DFT results

SrRhN (P42/mmc) was studied in r2SCAN+rVV10, where its mean atomic volume equals 18.2 A^3/atom.

Within r2SCAN with spin-orbit coupling, CdIBr (Pmc21) is found to have a VB-edge spin splitting Δ_v from r2SCAN of 38 meV, an α_R (VBM, r2SCAN) of 0.38 eV Å, a proportion of spin along one axis at the top of the valence band (r2SCAN meta-GGA) of 52 %, an overall single-axis fraction of the VBM spin texture (r2SCAN) of 52 % and a CB-edge spin splitting Δ_c from r2SCAN of 12 meV.

Within HSEsol, ZrCoP (F-43m) is found to have a theoretical band gap of 1.97 eV.

Within r2SCAN meta-GGA, tetragonal EuPtAs (I4_1md, no. 109) is found to have a ΔE_f of -1.24 eV/atom.

Within r2SCAN+rVV10, matlockite-type SrBrF (P4/nmm, no. 129) is found to have a mean atomic volume of 21.5 A^3/atom.

Within DD-r2SCANH, rhombohedral NaN3 is found to have a difference between the lowest direct and fundamental band gaps (E_dir − E_g) in DD-r2SCANH of 0.53 eV.

Within rev-vdW-DF2, a 2D sheet of orthorhombic GeS (Pnma, no. 62) (2-layer stack) is found to have a cleavage energy of 0.53 J m-2.

Within r2SCAN meta-GGA, monoclinic CsGaO2 (C2/c, no. 15) (remark: without LO-TO splitting) is found to have a highest-frequency Γ mode without LO–TO splitting of 661 1/cm.

TlCuZrS3 (Cmcm) (no spin) was studied in r2SCAN meta-GGA, where its bulk elastic modulus equals 47 GPa.

orthorhombic Ni5CdP3 (Cmcm, no. 63) was studied in r2SCAN meta-GGA, where its crystal density equals 7.11 g/cm^3, its cohesive energy (E_coh) equals 4.21 eV/atom and its DOS at E_F equals 0.47 per eV per atom.

Within GGA-PBE, orthorhombic UWB4 (Cmmm, no. 65) is found to have a ΔE_f of -0.51 eV/atom.

ZrNiSn half-Heusler was studied in PET-OMAD-S (machine-learned potential), where its arithmetic mean of the Voigt and Reuss shear moduli equals 69.66 GPa, its Hill-averaged Young's modulus equals 176.3 GPa, its C11 equals 238.1 GPa, its C12 equals 69.01 GPa, its C44 equals 61.19 GPa and its frequency of the highest optical mode at Γ in the computed cell equals 231.8 1/cm. Measurements on it find a shear modulus of 75.1 GPa (half-Heusler, isotropic polycrystal, printed as c44, RUS) and a Young's modulus of 214 GPa (half-Heusler, polycrystal, PECS sintered, RUS).